First-principles data

Within SevenNet-l3i5 (machine-learned potential), TiWO<sub>5</sub> in #25 (remark: doubtful) is found to have a cell volume V of 173.8 Å³, a number of formula units Z of 2 and a volume per atom of 12.42 Å³.

LiFeRhF<sub>6</sub> in #102 was studied in PBE+U, where its cell volume V equals 215.3 Å³ and its number of atoms in the cell equals 18.

Ru3Mo5 in C2/m was studied in GGA-PBEsol, where its cell volume V equals 234.5 Å³, its number of formula units Z equals 2 and its volume per atom equals 14.66 Å³.

TaSi<sub>5</sub>C<sub>3</sub>Ge<sub>3</sub> in #8 was studied in GGA-PBEsol, where its cell volume V (Z = 2) equals 359.6 Å³.

Sr2ThLi2S5 in C2/m was studied in GGA-PBEsol, where its cell volume V (Z = 2) equals 449.1 Å³.

Within DFT-LDA, elemental tantalum in #227 is found to have a cell volume V of 430.4 Å³, a number of atoms in the cell of 24 and a volume per atom of 17.93 Å³.

Within r²SCAN, Zr<sub>2</sub>NiAl<sub>3</sub> in #166 is found to have a cell volume V (hexagonal axes, 18 atoms) of 298.3 Å³ and a volume per atom of 16.57 Å³.

Within PET-OMat-S (machine-learned potential), Hg2CrGe2 in Imm2 is found to have a cell volume V (10 atoms) of 229.4 Å³.

Within r2SCAN+rVV10, MgSeS in #198 is found to have a cell volume V of 245.9 Å³, a number of formula units Z of 4 and a volume per atom of 20.49 Å³.

Li8Be4SnGe3 in P-43m was studied in HSE, where its cell volume V (16 atoms) equals 204.6 Å³.

Sr<sub>2</sub>Ag<sub>2</sub>PtO<sub>2</sub>Se<sub>2</sub> in #139 was studied in PET-OMat-S (machine-learned potential), where its cell volume V (Z = 2) equals 354.5 Å³ and its volume per atom equals 19.70 Å³.

Within r²SCAN, Mg<sub>2</sub>GaSbN<sub>4</sub> in #31 is found to have a cell volume V of 205.3 Å³, a number of atoms in the cell of 16 and a volume per atom of 12.83 Å³.

Within rev-vdW-DF2, AgP<sub>2</sub>VSe<sub>6</sub> in #5 is found to have a cell volume V of 464.6 Å³, a number of atoms in the cell of 20 and a volume per atom of 23.23 Å³.

Within r²SCAN, Ba<sub>2</sub>BeH<sub>6</sub> in #5 is found to have a cell volume V of 295.2 Å³ and a number of formula units Z of 2.

InGaAlAs<sub>3</sub> in #44 was studied in r²SCAN, where its cell volume V (12 atoms) equals 295.1 Å³.

Ru2Ga in P63/mmc was studied in MACE-MPA-0 (machine-learned potential), where its cell volume V equals 84.53 Å³ and its number of formula units Z equals 2.